Calculated properties

r2SCAN run on niobium molybdenum silicide (NbMoSi2) (P3m1) finished: volume of the conventional unit cell = 124.3 Å³, number of atoms in the cell = 8, volume per atom = 15.53 Å³
r2SCAN run on gallium aluminum indium phosphide (GaAlInP3) (P1) finished: volume of the conventional unit cell (24 atoms) = 529.6 Å³
r2SCAN run on BeHF (I2_12_12_1) finished: volume of the conventional unit cell = 124.5 Å³, number of atoms in the cell = 12
PET-OMat-S (machine-learned potential) run on Ga2O3 (R-3) finished: volume of the conventional unit cell (hexagonal axes) = 318.4 Å³, number of atoms in the cell = 30
r2SCAN run on B1 LiH finished: volume of the conventional unit cell (Z = 4) = 64.56 Å³
r²SCAN+rVV10 run on potassium copper selenide (KCuSe) (P6_3/mmc) finished: volume of the conventional unit cell (6 atoms) = 141.2 Å³, volume per atom = 23.54 Å³
PBEsol run on scandium oxide (Sc2O3) (Pbcn) finished: volume of the conventional unit cell (20 atoms) = 224.0 Å³
r²SCAN+rVV10 run on Cu2Ga3 intermetallic (P4/mmm) finished: volume of the conventional unit cell (Z = 1) = 71.05 Å³
r2SCAN run on lutetium hafnium tantalum boride (LuHfTaB6) (P6/mmm) finished: volume of the conventional unit cell = 177.3 Å³, number of formula units Z = 2, volume per atom = 9.850 Å³
MACE-MPA-0 (machine-learned potential) run on YPdZn4 intermetallic (R3m) finished: volume of the conventional unit cell (hexagonal axes, Z = 3) = 307.4 Å³, volume per atom = 17.08 Å³
r2SCAN run on MoSn2 intermetallic (P6_222) finished: volume of the conventional unit cell (Z = 3) = 175.1 Å³
PBEsol run on lithium rhodium sulfide (LiRhS2) (P-3m1) finished: volume of the conventional unit cell = 61.20 Å³, number of atoms in the cell = 4, volume per atom = 15.30 Å³
PBEsol run on magnesium copper cobalt oxide (Mg14CuCoO16) (P4/mmm) finished: volume of the conventional unit cell (32 atoms) = 297.5 Å³
r2SCAN run on zinc beryllium fluoride (ZnBeF4) (I4_1/a) finished: volume of the conventional unit cell = 226.8 Å³, number of atoms in the cell = 24, volume per atom = 9.450 Å³
r2SCAN run on iridium nickel silicide (Ir3NiSi2) (P-4m2) finished: volume of the conventional unit cell = 85.02 Å³, number of formula units Z = 1
PBE0 run on NaLi2AlF6 (P42/n) finished: volume of the conventional unit cell = 396.0 Å³, number of atoms in the cell = 40, volume per atom = 9.900 Å³
HSEsol run on iridium sulfide (IrS2) (Pnma) finished: volume of the conventional unit cell = 387.8 Å³, number of atoms in the cell = 24
PBEsol run on copper oxide (CuO) (P4_2/mmc) finished: volume of the conventional unit cell (Z = 2) = 42.81 Å³
PBE run on palladium platinum sulfide (PdPtS2) (P-3m1) finished: volume of the conventional unit cell (Z = 1) = 67.52 Å³
PBE run on aluminum indium oxide (AlIn3O6) (R3) finished: volume of the conventional unit cell (hexagonal axes, 30 atoms) = 359.1 Å³, volume per atom = 11.97 Å³
r²SCAN+U run on BiCoO(AsO4) (P-1) finished: volume of the conventional unit cell (Z = 2) = 214.1 Å³
PET-OMAD-S+D3(BJ) (machine-learned potential) run on aluminum indium gallium arsenide (Al2InGa3As6) (P31m) finished: volume of the conventional unit cell = 274.9 Å³, number of atoms in the cell = 12
PBEsol run on CsHTe (P21/m) finished: volume of the conventional unit cell = 224.3 Å³, number of atoms in the cell = 6
HSE06+D3 run on Ge2H2Cl4 (P2_1/c) finished: volume of the conventional unit cell (Z = 2) = 412.7 Å³